Calculations on C vacancy in 4H-SiC (P63mc) (site 2a at 0 0 0.19) with hybrid DFT (HSE06) (remark: further charges may be stable) yield an emission width at 300 K (hole capture at charge +1) of 0.50 eV.
Calculations on Cl incorporated on the F sublattice (ClF) in rhombohedral F<sub>6</sub>PdZn (R-3, no. 148) with r2SCAN with HSE06 band edges yield an emission width at 300 K (electron capture at charge +1) of 0.36 eV.
With r2SCAN with HSE06 band edges, we obtain for a S monovacancy (VS) in monoclinic AuGaS<sub>2</sub> (Cc, no. 9) (site 4a: 0.26 0.17 0.77) (remark: further charges may be stable) an emission width at 300 K (hole capture at charge -1) of 0.34 eV.
With r2SCAN with HSE06 band edges, we obtain for Zr on the Ba site (ZrBa) in rhombohedral Ba<sub>2</sub>O<sub>16</sub>Zr<sub>7</sub> (R-3, no. 148) (remark: further charges may be stable) an emission width at 300 K (hole capture at charge +1) of 0.64 eV.
With r2SCAN with HSE06 band edges, we obtain for Li incorporated on the Ca sublattice (LiCa) in weberite-type Ca<sub>2</sub>O<sub>7</sub>Sb<sub>2</sub> (site 4a: 0 0 0) (remark: further charges may be stable) an emission width at 300 K (electron capture at charge 0) of 0.71 eV.
Calculations on Na on Sr's site in SrNiF6 (R-3m) with r2SCAN with HSE06 band edges (remark: further charges may be stable) yield an emission width at 300 K (electron capture at charge 0) of 0.53 eV.
Calculations on F incorporated on the S sublattice (FS) in tetragonal S<sub>2</sub>Sr (I4/mcm, no. 140) with r2SCAN with HSE06 band edges (remark: further charges may be stable) yield an emission width at 300 K (electron capture at charge 0) of 0.45 eV.
With r2SCAN+rVV10 with HSE06 band edges, we obtain for Se vacancy in Sb16Se21S3 (P-1) (site 2i at 0.39 0.7 0.71) (remark: further charges may be stable) an emission width at 300 K (electron capture at charge +1) of 0.39 eV.
With r2SCAN+rVV10 with HSE06 band edges, we obtain for F incorporated on the O sublattice (F<sub>O</sub>) in orthorhombic O<sub>5</sub>V<sub>2</sub> (Pnma, no. 62) (4c lattice site at (0.29, 0.25, 0.88) in reduced coordinates) an emission width at 300 K (hole capture at charge 0) of 0.43 eV.
With r2SCAN with HSE06 band edges, we obtain for C on O's site in 2H-CuAlO2 (P63/mmc) an emission width at 300 K (hole capture at charge -1) of 0.49 eV.
With r2SCAN+rVV10 with HSE06 band edges, we obtain for La on Ge's site in TlLaGeSe4 (Pbca) an emission width at 300 K (electron capture at charge 0) of 0.40 eV.
Calculations on In on the Ge site (InGe) in pyrochlore Ge<sub>2</sub>In<sub>2</sub>O<sub>7</sub> with r2SCAN with HSE06 band edges (remark: further charges may be stable) yield an emission width at 300 K (electron capture at charge 0) of 0.63 eV.
With r2SCAN with HSE06 band edges, we obtain for N incorporated on the O sublattice (NO) in orthorhombic O<sub>5</sub>Se<sub>2</sub>Zn (Pbcn, no. 60) (4c lattice site at (0, 0.43, 0.25) in reduced coordinates) an emission width at 300 K (electron capture at charge 0) of 0.52 eV.
Calculations on Al incorporated on the Si sublattice (AlSi) in orthorhombic KNa<sub>2</sub>O<sub>15</sub>Si<sub>6</sub>Y (Imma, no. 74) (16j site at (0.17, 0.15, 0.47)) with r2SCAN with HSE06 band edges yield an emission width at 300 K (electron capture at charge 0) of 0.75 eV.
Calculations on B incorporated on the Se sublattice (BSe) in 2H-Se<sub>2</sub>W with r2SCAN+rVV10 with HSE06 band edges yield an emission width at 300 K (electron capture at charge 0) of 0.19 eV.
With r2SCAN with HSE06 band edges, we obtain for Pb on the Na site (PbNa) in triclinic Na<sub>4</sub>O<sub>4</sub>Pb (P-1, no. 2) (2i Wyckoff site with reduced coordinates (0.24, 0.98, 0.57)) (remark: further charges may be stable) an emission width at 300 K (electron capture at charge +2) of 0.50 eV.
With r2SCAN+rVV10 with HSE06 band edges, we obtain for a Ge monovacancy (VGe) in tetragonal As<sub>4</sub>CdGe<sub>2</sub>Mg (I-4, no. 82) (Wyckoff 2d, x = 0, y = 0.5, z = 0.75) (remark: further charges may be stable) an emission width at 300 K (electron capture at charge +2) of 0.36 eV.
Calculations on an Y monovacancy (VY) in monoclinic O<sub>6</sub>Sc<sub>3</sub>Y (P2<sub>1</sub>/m, no. 11) with r2SCAN with HSE06 band edges (remark: further charges may be stable) yield an emission width at 300 K (electron capture at charge -2) of 0.57 eV.
Calculations on an O interstitial (O<sub>i</sub>) in scheelite O<sub>4</sub>ScV with r2SCAN with HSE06 band edges yield an emission width at 300 K (hole capture at charge -2) of 0.63 eV.
Calculations on La incorporated on the Ba sublattice (LaBa) in rhombohedral Ba<sub>3</sub>Lu<sub>4</sub>O<sub>9</sub> (R32, no. 155) (site 3a: 0 0 0) with r2SCAN with HSE06 band edges (remark: The perfect crystal gains by a distortion that a defect or a carrier set off in another calculation, so it is probably unstable at 0 K, and these numbers are for the undistorted form) yield an emission width at 300 K (hole capture at charge 0) of 0.44 eV.
Calculations on Mo on the Zr site (MoZr) in monoclinic Mo<sub>2</sub>O<sub>8</sub>Zr (C2/m, no. 12) with r2SCAN+rVV10 with HSE06 band edges yield an emission width at 300 K (hole capture at charge +1) of 0.60 eV.
With r2SCAN+rVV10 with HSE06 band edges, we obtain for the Li interstitial (Li<sub>i</sub>) in monoclinic HfI<sub>4</sub> (C2/c, no. 15) (remark: further charges may be stable) an emission width at 300 K (hole capture at charge 0) of 0.40 eV.
With r2SCAN with HSE06 band edges, we obtain for a F interstitial (F<sub>i</sub>) in orthorhombic F<sub>4</sub>MoO<sub>2</sub>Rb<sub>2</sub> (Ama2, no. 40) an emission width at 300 K (hole capture at charge -1) of 0.75 eV.
Calculations on a S monovacancy (VS) in orthorhombic CdLi<sub>2</sub>S<sub>4</sub>Sn (Pmn2<sub>1</sub>, no. 31) (site 2a: 0 0.68 0.63) with r2SCAN with HSE06 band edges (remark: further charges may be stable) yield an emission width at 300 K (electron capture at charge +2) of 0.58 eV.
With r2SCAN with HSE06 band edges, we obtain for Ta on Ti's site in K2TiO3 (Cmcm) (remark: further charges may be stable) an emission width at 300 K (hole capture at charge 0) of 0.68 eV.
Calculations on an O monovacancy (VO) in tetragonal BaO<sub>3</sub>Ti (P4mm, no. 99) (site 1b, x/a = 0.5, y/b = 0.5, z/c = 0.04) with r2SCAN with HSE06 band edges (remark: further charges may be stable; By its imaginary polar vibration the perfect crystal would distort at 0 K, and these numbers are for the undistorted form) yield an emission width at 300 K (hole capture at charge +1) of 0.55 eV.
Calculations on Ti on the Ca site (TiCa) in orthorhombic CaO<sub>5</sub>Ti<sub>2</sub> (Pbam, no. 55) with r2SCAN with HSE06 band edges (remark: further charges may be stable) yield an emission width at 300 K (electron capture at charge +3) of 0.72 eV.
With r2SCAN with HSE06 band edges, we obtain for interstitial O in Ba3P6O6N8 (P-3) an emission width at 300 K (electron capture at charge -1) of 0.77 eV.
Calculations on F incorporated on the O sublattice (F<sub>O</sub>) in columbite-type MgO<sub>6</sub>V<sub>2</sub> (Wyckoff position 8d at (0.1, 0.4, 0.05)) with r2SCAN with HSE06 band edges (remark: further charges may be stable) yield an emission width at 300 K (hole capture at charge 0) of 0.59 eV.
Calculations on Zr incorporated on the Tm sublattice (ZrTm) in monoclinic BClO<sub>7</sub>Tm<sub>4</sub> (P2<sub>1</sub>/c, no. 14) (4e (0.07, 0.62, 0.41)) with r2SCAN with HSE06 band edges yield an emission width at 300 K (hole capture at charge 0) of 0.69 eV.
With r2SCAN with HSE06 band edges, we obtain for Li incorporated on the Zn sublattice (LiZn) in tetragonal BeGe<sub>2</sub>N<sub>4</sub>Zn (I-4, no. 82) (remark: further charges may be stable) an emission width at 300 K (electron capture at charge 0) of 0.50 eV.
Calculations on Rh on In's site in ZnInGaO4 (R3m) with r2SCAN with HSE06 band edges yield an emission width at 300 K (electron capture at charge +1) of 0.51 eV.